Calculated properties

compound  symmetry  theory  remark  average electron transit velocity for the first 50 nm traveled in a 100 kV/cm field [10⁷ cm/s]  electron drift velocity at 100 kV/cm [10⁷ cm/s]
Ag2CdSiSe4  I-4  ensemble Monte Carlo (on r2SCAN's valleys corrected by HSE06)  with imaginary phonons left out  3.22  0.74